DFT results

- monoclinic Hg3TeS2 in #9: r2SCAN + spin-orbit coupling (remark: The undoped crystal's own electrons and holes change the coefficient by 10 μV/K or more up to 10¹⁹ per cm³ at 300 K, up to 10²⁰ at 600 K and up to 10²⁰ at 900 K, and the second set's often at heavier doping and lower temperature too. Those values, of which some even have their sign reversed, hang on the gap, and on giving electrons and holes the same relaxation time. r2SCAN usually makes a gap too narrow) S (undoped, third-best conducting axis, 300 K) -87 μV/K, S (undoped, third-best conducting axis, 600 K) -77 μV/K, S (undoped, third-best conducting axis, 900 K) -71 μV/K
- As2Se2S in R-3m: r2SCAN + spin-orbit coupling (remark: The undoped crystal's own electrons and holes change the coefficient by 10 μV/K or more up to 10¹⁸ per cm³ at 600 K and up to 10¹⁹ at 900 K, and the second set's often at heavier doping and lower temperature too. Those values hang on the gap, and on giving electrons and holes the same relaxation time. r2SCAN usually makes a gap too narrow. HSE06 gives these bands a gap of 0.80 eV) intrinsic a-axis thermopower at room temperature -479 μV/K, intrinsic a-axis thermopower at 600 K -184 μV/K, intrinsic a-axis thermopower at 900 K -116 μV/K, undoped c-axis Seebeck coefficient at room temperature 377 μV/K, undoped c-axis Seebeck coefficient at 600 K 310 μV/K, undoped c-axis Seebeck coefficient at 900 K 220 μV/K
- BeZnSn2As4 in I-42m: HSE06 + spin-orbit coupling 600 K thermoelectric power (TEP) without doping -328 μV/K, 900 K thermoelectric power (TEP) without doping -248 μV/K
- 2H-molybdenum diselenide in #194: r2SCAN + spin-orbit coupling (remark: The undoped crystal's own electrons and holes change the coefficient by 10 μV/K or more up to 10¹⁸ per cm³ at 900 K, and the second set's often at heavier doping and lower temperature too. Those values hang on the gap, and on giving electrons and holes the same relaxation time. r2SCAN usually makes a gap too narrow. HSE06 gives these bands a gap of 1.37 eV) intrinsic a-axis thermopower at 600 K -137 μV/K, intrinsic a-axis thermopower at 900 K -66 μV/K, undoped c-axis Seebeck coefficient at 600 K -310 μV/K, undoped c-axis Seebeck coefficient at 900 K -210 μV/K
- orthorhombic BeGeAsP in #24: HSE06 + spin-orbit coupling 900 K thermoelectric power (TEP) without doping 69 μV/K
- tetragonal BeCd3Te4 in #121: HSE06 + spin-orbit coupling intrinsic a-axis thermopower at 900 K -628 μV/K, undoped c-axis Seebeck coefficient at 900 K -555 μV/K
- tetragonal Rh5Sc2SiB2 in #127: HSE06 + spin-orbit coupling 300 K thermoelectric power (TEP) without doping -9 μV/K, 600 K thermoelectric power (TEP) without doping -18 μV/K, 900 K thermoelectric power (TEP) without doping -25 μV/K
- monoclinic HfAu2Te3 in #12: HSE06 + spin-orbit coupling 600 K thermoelectric power (TEP) without doping -65 μV/K, 900 K thermoelectric power (TEP) without doping -61 μV/K